Simulation summary

Task: estimate the r²SCAN result for intermetallic MgAu₃ (space group I4/mmm).
Answer: spectral reflectance R(λ) at 450 nm 56 %, spectral reflectance R(λ) at 550 nm 67 %, spectral reflectance R(λ) at 633 nm 78 % and spectral reflectance R(λ) at 650 nm 79 %

Q: What does r2SCAN+rVV10 give for Au₃SnSb (gold tin antimonide) (space group P2₁/m)?
A: The spectral reflectance R(λ) at 450 nm is 57 %, the spectral reflectance R(λ) at 550 nm is 54 %, the spectral reflectance R(λ) at 633 nm is 56 % and the spectral reflectance R(λ) at 650 nm is 57 %.

Task: estimate the r²SCAN result for intermetallic La₃TaPd₁₂ (space group P4/mmm).
Answer: spectral reflectance R(λ) at 450 nm 51 %, spectral reflectance R(λ) at 550 nm 52 %, spectral reflectance R(λ) at 633 nm 52 % and spectral reflectance R(λ) at 650 nm 52 %

Task: estimate the r²SCAN result for Sr₂CuTe₂F₂ (space group P4̄m2).
Answer: spectral reflectance R(λ) at 450 nm 13 %, spectral reflectance R(λ) at 550 nm 13 %, spectral reflectance R(λ) at 633 nm 8 % and spectral reflectance R(λ) at 650 nm 7 %

Task: estimate the r²SCAN result for BaRh₅P₃ (barium rhodium phosphide) (space group Cmcm).
Answer: spectral reflectance R(λ) at 450 nm 51 %, spectral reflectance R(λ) at 550 nm 53 %, spectral reflectance R(λ) at 633 nm 54 % and spectral reflectance R(λ) at 650 nm 54 %

Task: estimate the r²SCAN result for intermetallic TaPd₂Au (space group Pmmm).
Answer: spectral reflectance R(λ) at 450 nm 51 %, spectral reflectance R(λ) at 550 nm 54 %, spectral reflectance R(λ) at 633 nm 51 % and spectral reflectance R(λ) at 650 nm 50 %

Q: What does r²SCAN give for Pd9AgAl2 (space group P4/mmm)?
A: The spectral reflectance R(λ) at 450 nm is 58 %, the spectral reflectance R(λ) at 550 nm is 64 %, the spectral reflectance R(λ) at 633 nm is 66 % and the spectral reflectance R(λ) at 650 nm is 65 %.

Q: What does r2SCAN+rVV10 give for Pd₃InSb₈ (palladium indium antimonide) (space group R3̄)?
A: The spectral reflectance R(λ) at 450 nm is 63 %, the spectral reflectance R(λ) at 550 nm is 62 %, the spectral reflectance R(λ) at 633 nm is 61 % and the spectral reflectance R(λ) at 650 nm is 60 %.

Task: estimate the r2SCAN+rVV10 result for intermetallic BaSrAu (space group I4mm).
Answer: spectral reflectance R(λ) at 450 nm 40 %, spectral reflectance R(λ) at 550 nm 62 %, spectral reflectance R(λ) at 633 nm 64 % and spectral reflectance R(λ) at 650 nm 65 %

Task: estimate the r²SCAN result for Mg₂RhGe₂ (magnesium rhodium germanide) (space group P4/mbm).
Answer: spectral reflectance R(λ) at 450 nm 52 %, spectral reflectance R(λ) at 550 nm 46 %, spectral reflectance R(λ) at 633 nm 46 % and spectral reflectance R(λ) at 650 nm 46 %

Task: estimate the r²SCAN result for intermetallic CrNi₂Cu (space group P4/mmm).
Answer: spectral reflectance R(λ) at 450 nm 64 %, spectral reflectance R(λ) at 550 nm 64 %, spectral reflectance R(λ) at 633 nm 69 % and spectral reflectance R(λ) at 650 nm 69 %

Q: What does r²SCAN give for intermetallic Sr₂RhAu (space group P2₁/m)?
A: The spectral reflectance R(λ) at 450 nm is 48 %, the spectral reflectance R(λ) at 550 nm is 49 %, the spectral reflectance R(λ) at 633 nm is 48 % and the spectral reflectance R(λ) at 650 nm is 48 %.

Q: What does r²SCAN give for intermetallic ZrHg₂In (space group P4/mmm)?
A: The spectral reflectance R(λ) at 450 nm is 57 %, the spectral reflectance R(λ) at 550 nm is 64 %, the spectral reflectance R(λ) at 633 nm is 63 % and the spectral reflectance R(λ) at 650 nm is 62 %.

Task: estimate the r²SCAN result for intermetallic Mg₆AuSn (space group P4/mmm).
Answer: spectral reflectance R(λ) at 450 nm 75 %, spectral reflectance R(λ) at 550 nm 73 %, spectral reflectance R(λ) at 633 nm 75 % and spectral reflectance R(λ) at 650 nm 75 %

Q: What does r²SCAN give for Ca₂Pt₃CuGe₄ (calcium platinum copper germanide) (space group P4̄m2)?
A: The spectral reflectance R(λ) at 450 nm is 47 %, the spectral reflectance R(λ) at 550 nm is 61 %, the spectral reflectance R(λ) at 633 nm is 67 % and the spectral reflectance R(λ) at 650 nm is 67 %.

Q: What does r²SCAN give for Sc6GeC2S3 (space group C2/m)?
A: The spectral reflectance R(λ) at 450 nm is 36 %, the spectral reflectance R(λ) at 550 nm is 37 %, the spectral reflectance R(λ) at 633 nm is 37 % and the spectral reflectance R(λ) at 650 nm is 37 %.

Q: What does r²SCAN give for YNiGaGe₂ (yttrium nickel gallium germanide) (space group Cmmm)?
A: The spectral reflectance R(λ) at 450 nm is 50 %, the spectral reflectance R(λ) at 550 nm is 51 %, the spectral reflectance R(λ) at 633 nm is 49 % and the spectral reflectance R(λ) at 650 nm is 48 %.

Task: estimate the r²SCAN result for SrLaPdAg (space group Amm2).
Answer: spectral reflectance R(λ) at 450 nm 46 %, spectral reflectance R(λ) at 550 nm 49 %, spectral reflectance R(λ) at 633 nm 51 % and spectral reflectance R(λ) at 650 nm 51 %

Q: What does r²SCAN give for TaPd5Zn (space group P4/mmm)?
A: The spectral reflectance R(λ) at 450 nm is 60 %, the spectral reflectance R(λ) at 550 nm is 63 %, the spectral reflectance R(λ) at 633 nm is 58 % and the spectral reflectance R(λ) at 650 nm is 57 %.

Q: What does r²SCAN give for Zr2FeAg (space group P4/mmm)?
A: The spectral reflectance R(λ) at 450 nm is 47 %, the spectral reflectance R(λ) at 550 nm is 51 %, the spectral reflectance R(λ) at 633 nm is 51 % and the spectral reflectance R(λ) at 650 nm is 50 %.

Task: estimate the r²SCAN result for BaSrCu2Ge2 (space group P-3m1).
Answer: spectral reflectance R(λ) at 450 nm 41 %, spectral reflectance R(λ) at 550 nm 60 %, spectral reflectance R(λ) at 633 nm 59 % and spectral reflectance R(λ) at 650 nm 59 %

Task: estimate the r²SCAN result for intermetallic Sr₄MgGa₂ (space group R3̄m).
Answer: spectral reflectance R(λ) at 450 nm 58 %, spectral reflectance R(λ) at 550 nm 52 %, spectral reflectance R(λ) at 633 nm 48 % and spectral reflectance R(λ) at 650 nm 48 %

Q: What does r²SCAN give for La3Mg (space group Pm-3m)?
A: The spectral reflectance R(λ) at 450 nm is 65 %, the spectral reflectance R(λ) at 550 nm is 74 %, the spectral reflectance R(λ) at 633 nm is 73 % and the spectral reflectance R(λ) at 650 nm is 73 %.

Task: estimate the r²SCAN result for intermetallic IrCuAu (space group P4/nmm).
Answer: spectral reflectance R(λ) at 450 nm 66 %, spectral reflectance R(λ) at 550 nm 70 %, spectral reflectance R(λ) at 633 nm 70 % and spectral reflectance R(λ) at 650 nm 71 %

Q: What does r²SCAN give for Ba2Au3As (space group Fmmm)?
A: The spectral reflectance R(λ) at 450 nm is 38 %, the spectral reflectance R(λ) at 550 nm is 42 %, the spectral reflectance R(λ) at 633 nm is 50 % and the spectral reflectance R(λ) at 650 nm is 49 %.

Q: What does r²SCAN give for intermetallic Y₃Mg (space group P4/mmm)?
A: The spectral reflectance R(λ) at 450 nm is 52 %, the spectral reflectance R(λ) at 550 nm is 52 %, the spectral reflectance R(λ) at 633 nm is 52 % and the spectral reflectance R(λ) at 650 nm is 51 %.

Task: estimate the r²SCAN result for intermetallic Mg₅AgZn₂ (space group I4/mcm).
Answer: spectral reflectance R(λ) at 450 nm 85 %, spectral reflectance R(λ) at 550 nm 86 %, spectral reflectance R(λ) at 633 nm 86 % and spectral reflectance R(λ) at 650 nm 87 %

Task: estimate the r²SCAN result for Sr₃Pd₂As₄ (strontium palladium arsenide) (space group C2/m).
Answer: spectral reflectance R(λ) at 450 nm 39 %, spectral reflectance R(λ) at 550 nm 42 %, spectral reflectance R(λ) at 633 nm 40 % and spectral reflectance R(λ) at 650 nm 40 %

Q: What does r²SCAN give for Lu₂MgGe₂ (lutetium magnesium germanide) (space group P4/mbm)?
A: The spectral reflectance R(λ) at 450 nm is 49 %, the spectral reflectance R(λ) at 550 nm is 50 %, the spectral reflectance R(λ) at 633 nm is 48 % and the spectral reflectance R(λ) at 650 nm is 48 %.

Q: What does r²SCAN give for intermetallic Nb₂CoPd (space group P4/mmm)?
A: The spectral reflectance R(λ) at 450 nm is 55 %, the spectral reflectance R(λ) at 550 nm is 61 %, the spectral reflectance R(λ) at 633 nm is 65 % and the spectral reflectance R(λ) at 650 nm is 65 %.

Task: estimate the r²SCAN result for intermetallic Mg₆Pd₅Au (space group Cmmm).
Answer: spectral reflectance R(λ) at 450 nm 52 %, spectral reflectance R(λ) at 550 nm 64 %, spectral reflectance R(λ) at 633 nm 76 % and spectral reflectance R(λ) at 650 nm 78 %

Q: What does r²SCAN give for intermetallic ScRhGa₅ (space group P4/mmm)?
A: The spectral reflectance R(λ) at 450 nm is 53 %, the spectral reflectance R(λ) at 550 nm is 59 %, the spectral reflectance R(λ) at 633 nm is 57 % and the spectral reflectance R(λ) at 650 nm is 57 %.